r²SCAN predicts that RbNaCoO(PO4) (P21/m) has a unit cell volume of 288.7 Å³, a number of atoms in the cell of 18 and a volume per atom of 16.04 Å³. r²SCAN gives Ag5Te2Cl (C2/m) a unit cell volume (Z = 2) of 401.2 Å³. PBE+D3(BJ) predicts that B2 KCl has a unit cell volume (Z = 1) of 53.06 Å³. GGA-PBEsol predicts that the Pd-Ir-Co compound Pd3IrCo12 (P-6m2) has a unit cell volume of 186.0 Å³, a number of formula units Z of 1 and a volume per atom of 11.63 Å³. GGA-PBE gives Ta3Ge2Si4 (C222) a unit cell volume (Z = 2) of 274.8 Å³. HSE gives the silver copper antimonide AgCu2Sb4 (R-3m) (remark: doubtful: it relaxed to a cell whose proportions differ from the given one's by over 8%) a unit cell volume (hexagonal axes, 21 atoms) of 471.5 Å³. PET-OMat-S (machine-learned potential) predicts that GeSi2N4 (P21/m) has a unit cell volume of 158.0 Å³ and a number of formula units Z of 2. PET-OMAD-S (machine-learned potential) gives the Ca-Mg-Bi compound CaMg2Bi2 (P-3m1) a unit cell volume (Z = 1) of 147.3 Å³. GGA-PBE predicts that AgBiSe2 (P4/mmm) has a unit cell volume (Z = 1) of 101.7 Å³. r2SCAN+rVV10 predicts that the lanthanum lead telluride La2PbTe (P4/mmm) has a unit cell volume of 139.8 Å³ and a number of formula units Z of 1. MS2 predicts that layered perovskite Sr2RuO4 (I4/mmm) has a unit cell volume (14 atoms) of 191.7 Å³. r2SCAN+U predicts that the barium nickel plutonium oxide Ba2NiPuO6 (Fm-3m) has a unit cell volume (40 atoms) of 570.0 Å³. LDA predicts that GeGa2Sb2Te7 (P3m1) has a unit cell volume of 335.3 Å³ and a number of atoms in the cell of 12. r²SCAN gives ordered Hf0.5Zr0.5GeO4 (I-4m2) a unit cell volume of 280.6 Å³ and a number of atoms in the cell of 24. LDA predicts that the nickel copper sulfide NiCuS2 (P-4m2) has a unit cell volume (4 atoms) of 62.15 Å³. BLYP gives the tin silicide Sn5Si3 (P-43m) a unit cell volume of 257.2 Å³, a number of formula units Z of 1 and a volume per atom of 32.16 Å³.